Calculated properties

Rb2Na3InO4 (space group #58) was studied in DFT-r2SCAN, where its main component Vzz of the EFG tensor at In equals 3.66 ×10²¹ V/m², its EFG asymmetry parameter η at the In site equals 0.98, its magnitude of the In quadrupole coupling constant equals 68.2 MHz and its highest pure quadrupole resonance frequency of indium equals 10.4 MHz. Be7SnTe8 (space group P3m1) (temperature: 300) was studied in r2SCAN+rVV10, where its κph ∥ c (300 K, BTE, r2SCAN) equals 2.64 W m⁻¹ K⁻¹. Within r2SCAN+rVV10, β-GeSe2(001) surface (outermost layer 3 Se, subsurface 2 Se, from the bulk band edges) is found to have a conduction band minimum below the vacuum level of 4.15 eV. Within DFT-r2SCAN, Nb2Co3Zn (space group #194) is found to have an unscreened Drude plasma energy of 3.00 eV, a minimum unscreened ħω_p over polarizations of 2.94 eV, an energy of the lowest plasmon mode of 18.72 eV, a percentage of solar radiation absorbed by an opaque slab of 37 %, a fraction of daylight transmitted by a 10-nm-thick film of 15 % and a spectral width of the indefinite-permittivity range of 0.00 eV. Ti12PtIn3 (space group P4/mmm) was studied in DFT-r2SCAN, where its Ti–Pt nearest-neighbor distance equals 2.78 Å, its first-neighbor distance r(Ti–Ti) equals 2.78 Å and its Ti–In nearest-neighbor distance equals 2.95 Å. Within r2SCAN with HSE06 band edges, Fe incorporated on the Li sublattice (FeLi) in Li3HoSb2 (space group #164) (Wyckoff position 2d (1/3, 2/3, 0.15), most favorable growth conditions for the defect) (remark: further charges may be stable) is found to have a formation energy (charge +2, Fermi level at VBM) of 1.69 eV, a formation energy (charge +1, Fermi level at VBM) of 1.21 eV and a formation energy (charge 0, Fermi level at VBM) of 0.96 eV. Within DFT-r2SCAN, SrPdSn3 (space group I4mm) is found to have an average linear thermal expansivity at room temperature of 14.7 10⁻⁶/K, a mean αL (300–1000 K) of 15.1 10⁻⁶/K, a fully quasi-harmonic thermal expansion coefficient at room temperature of 16.1 10⁻⁶/K, an electronic component αe of the coefficient of thermal expansion of 0.1 10⁻⁶/K, a thermodynamic Gruneisen parameter (300 K) of 1.78 and a thermal pressure coefficient γV at room temperature of 2.8 MPa/K. SnSi2O6 (space group C2) was studied in DFT-r2SCAN, where its static εr equals 5.5. Ge incorporated on the Y sublattice (GeY) in bixbyite Y2O3 was studied in PBE0, where its transition level (1+/1-) above Ev equals 4.03 eV. Within DFT-r2SCAN, MgZn5Be4S10 (space group Cm) is found to have a volume of 17.6 A^3/atom. BaSrSn2N4 (space group I-4) was studied in DFT-HSE06 (remark: doubtful: it includes the strain energy of another functional's geometry), where its mixing energy relative to BaSnN2 and SrSnN2 in the I-42d structure equals 10.83 meV per atom. TaNbMn2 (space group #123) was studied in r2SCAN+rVV10, where its DOS within ~0.2 eV of EF equals 0.270 states/eV per atom and its Fermi-surface average of vF equals 5.250 10⁵ m/s. Within r2SCAN+rVV10, R-3m GaGeTe(0001) on R-3m Bi2Se3(0001) is found to have a work of separation of 0.277 J/m² and a minimum interfacial distance of 3.83 Å. Within DFT-PBEsol, Ca5NbO6 (space group #12) (uniaxial strain ∥ [100]: -1.2%) is found to have a min. optical phonon freq. at Γ (imag. as negative) of 182.5 1/cm. Within DFT-r2SCAN, Mg2ZrIn3 (space group #65) is found to have a volume of 21.7 A^3/atom. Cs2CeTe3O12 (space group #166) was studied in DFT-HSE06, where its calculated minimum direct band gap equals 3.41 eV, its calculated Eg (with SOC) equals 3.37 eV and its calculated direct band gap with SOC equals 3.37 eV. Within DFT-r2SCAN, Ca2Cu3ZnSn4 (space group P-4m2) is found to have a density of states at the Fermi level of 0.32 per eV per atom. Within DFT-r2SCAN, Ruddlesden-Popper Ba2ZrO4 (space group I4/mmm) (remark: doubtful) is found to have a lattice thermal conductivity κL along c at room temperature of 3.126 W m⁻¹ K⁻¹. Ni2HTeO6 (space group P1) was studied in r2SCAN+U, where its ΔE_hull equals 80 meV per atom, its mass density equals 5.48 g/cc and its formation energy per atom including spin-orbit coupling equals -1.075 eV atom⁻¹. Ca5Ag2N2 (space group #12) was studied in r2SCAN+rVV10, where its density of states at the Fermi level equals 0.25 per eV per atom. Within DFT-r2SCAN, Ta4AuAlC2 (space group P-6m2) is found to have a mean Ta Bader volume of 13.9 Å3, a mean Au Bader volume of 21.8 Å3, a mean Al Bader volume of 17.2 Å3 and a mean C Bader volume of 10.9 Å3. N incorporated on the Te sublattice (NTe) in Zn3Te2Se (space group #9) (at (0.39, 0.25, 0.64), Wyckoff 4a) was studied in DFT-HSE06, where its acceptor level (0/1-) above Ev equals 0.06 eV and its acceptor level (0/1-) below Ec equals 2.17 eV. Within DFT-r2SCAN, CsCa(CO3)F (space group #189) (temp. 300 K) is found to have a lattice contribution to the thermal conductivity parallel to a of 1.5 W m⁻¹ K⁻¹ and a κL along b of 1.5 W m⁻¹ K⁻¹. HfTaO3N (space group #4) was studied in DFT-r2SCAN, where its elastic shear modulus equals 119 GPa, its E-modulus equals 306 GPa, its Poisson's ratio σ equals 0.29, its mass density equals 10.5 g/cc, its bulk modulus under hydrostatic loading equals 239 GPa and its elastic anisotropy (universal index) equals 0.34. La on Ba's site in Ba6Te3SeS2 (space group C2/m) (site 4i at 0.24 0 0.73, in the growth that favours it most) was studied in r2SCAN+rVV10 with HSE06 band edges, where its formation energy (charge +1, Fermi level at VBM) equals -1.70 eV and its formation energy (charge 0, Fermi level at VBM) equals 0.61 eV. Within r2SCAN+rVV10, Ba2CaPt4Bi3 (space group #115) is found to have a barium 5d density of states at the Fermi energy per eV per barium atom of 0.43, a calcium 3d density of states at the Fermi energy per eV per calcium atom of 0.17, a platinum 5d density of states at the Fermi energy per eV per platinum atom of 0.30, a bismuth 6s density of states at the Fermi energy per eV per bismuth atom of 0.053 and a bismuth 6p density of states at the Fermi energy per eV per bismuth atom of 0.43. Pb2ZnS2Se (space group Cmc21) was studied in MACE-MPA-0 (machine-learned potential) (remark: without LO-TO splitting), where its ω_max(Γ) equals 242 1/cm. PuMo2Si2C (space group P4/mmm) was studied in DFT-r2SCAN, where its unscreened Drude plasma energy equals 2.51 eV, its minimum unscreened ħω_p over polarizations equals 2.26 eV, its energy of the lowest plasmon mode equals 17.68 eV, its percentage of solar radiation absorbed by an opaque slab equals 45 %, its fraction of daylight transmitted by a 10-nm-thick film equals 21 % and its spectral width of the indefinite-permittivity range equals 0.00 eV. LaZnSbO(101) surface (space group #129) (outermost layer Sb, subsurface ZnO, from the bulk band edges) was studied in DFT-r2SCAN, where its VBM depth below vacuum equals 4.26 eV. Within MS2, CaIrO3 (space group #63) is found to have a formation energy from the elements of -1.72 eV atom⁻¹. KIrZnH6 (space group P312) was studied in r2SCAN shifted to the HSE06 gap, where its absorption threshold for vertical transitions at α = 1 μm⁻¹ equals 4.54 eV, its calculated absorption onset energy minus bandgap equals 0.76 eV, its absorption threshold for vertical transitions at α = 10 μm⁻¹ equals 5.07 eV, its coefficient of direct absorption for 589 nm light equals 0.00 per μm and its ideal solar cell efficiency for a 0.5 μm thick absorber with direct absorption only equals 0.0 %. Within DFT-r2SCAN, Ag6SnBi (space group Pmm2) is found to have a spectral width of the indefinite-permittivity range of 0.00 eV and a mean imaginary dielectric constant ε₂ due to interband transitions at wavelengths of 800 to 2500 nm of 43.